Crystal	Space group	System	Functional	Result
In2ZrY	Fm-3m, #225	-	HSE	formation energy -0.34 eV/atom
W2Sc5C7	Cmmm, #65	-	r²SCAN	bulk modulus 183 GPa
SrZnAsF	P4/nmm	electrons	HSE06 with spin–orbit coupling	Seebeck coefficient at 300 K (doping 1e+18 per cm³) -370 μV/K; Seebeck coefficient at 300 K (doping 1e+19 per cm³) -185 μV/K; Seebeck coefficient at 300 K (doping 1e+20 per cm³) -55 μV/K
N2O4	P21/c, #14	-	r²SCAN+rVV10	computed band gap 2.94 eV
GaHg2CuS4	I-4, #82	(102) surface, terminated by S over CuHg2GaS2, from the bulk band edges	r²SCAN	surface electron affinity 5.24 eV
TiSrCsF6	Imma, #74	-	r²SCAN+U	electron mass (along a) 3.4 m_e
Ru2Si	-	thin (010)-oriented layer, ~8 Å thick	r²SCAN	density of states within about 0.2 eV of the Fermi level 0.682 states/eV per atom
HgCaF4	P4/nmm, #129	2/2 superlattice	PET-MAD-S 1.6 (machine-learned potential)	mean lattice thermal conductivity at 300 K 2.334 W/(m K); lattice thermal conductivity across the c axis at 300 K 2.726 W/(m K); lattice thermal conductivity along the c axis at 300 K 1.550 W/(m K); mean lattice thermal conductivity at 300 K with a single isotope of each element 2.337 W/(m K)